crystal	space group	theory	result
monoclinic NiCr2ZrO6	P2/c	r2SCAN+U	conventional cell volume (40 atoms) 400.8 Å³
monoclinic PdNbO4	P2/c	r2SCAN	unit cell volume 843.1 Å³; number of formula units Z 12; volume per atom 11.71 Å³
cubic calcium metal (Ca)	Im-3m	PBEsol	unit cell volume (2 atoms) 80.76 Å³
YPdGa2	Cmcm	PBEsol	unit cell volume 286.4 Å³; number of atoms in the cell 16
rhombohedral Rh2RuAl4	R3m	r2SCAN+rVV10	unit cell volume (hexagonal axes, Z = 3) 300.4 Å³
rhombohedral Li2CdZnF6	R3	r2SCAN	cell volume V (hexagonal axes) 329.7 Å³; number of formula units Z 3; volume per atom 10.99 Å³
tetragonal ordered Cd0.4Hg0.6Te	I-4m2	Stillinger-Weber (force field)	volume of the unit cell 676.2 Å³; number of atoms in the cell 20
orthorhombic ordered Cs0.25K0.75Cl	Cmmm	r2SCAN+D3(BJ)	unit cell volume 533.5 Å³; number of atoms in the cell 16; volume per atom 33.34 Å³